First-principles data

With PBE+U, we obtain for CuMnO3 (R-3) a volume of the unit cell (hexagonal axes) of 301.8 Å³ and a number of atoms in the cell of 30.

With HSE, we obtain for TlBa₂NbO₆ (Fm3̄m) a volume of the unit cell (Z = 4) of 592.8 Å³ and a volume per atom of 14.82 Å³.

Calculations on Cs₆OBr₄ (R3̄c) with r²SCAN yield a unit cell volume (hexagonal axes) of 2871 Å³ and a number of atoms in the cell of 66.

Calculations on YIr₃BeSi (P6̄m2) with r²SCAN yield a unit cell volume (Z = 1) of 91.74 Å³.

With r2SCAN+rVV10, we obtain for RbPt₄Si₄ (I4/m) a cell volume V (18 atoms) of 327.4 Å³.

Calculations on Fe5Ni (Cmmm) with r²SCAN yield a unit cell volume of 139.1 Å³, a number of formula units Z of 2 and a volume per atom of 11.59 Å³.

Calculations on BaGaGeH (P3m1) with GGA-PBEsol yield a unit cell volume of 82.87 Å³ and a number of formula units Z of 1.

With r²SCAN, we obtain for TiVNiZn (F4̄3m) a unit cell volume of 215.8 Å³, a number of formula units Z of 4 and a volume per atom of 13.49 Å³.

With r²SCAN, we obtain for V₆ReGe (Pm3̄) a unit cell volume (8 atoms) of 107.8 Å³.

With GGA-PBEsol, we obtain for ScCuGa₂ (R3̄m) a conventional cell volume (hexagonal axes, Z = 3) of 197.1 Å³ and a volume per atom of 16.43 Å³.

With r²SCAN, we obtain for CsBa₅Ta₄Nb₂O₁₈ (P6̄m2) a unit cell volume of 427.5 Å³, a number of formula units Z of 1 and a volume per atom of 14.25 Å³.

With PBE+D3(BJ), we obtain for Bi₂Te₃ (bismuth telluride) (R3̄m) a volume of the conventional unit cell (hexagonal axes, Z = 3) of 501.3 Å³.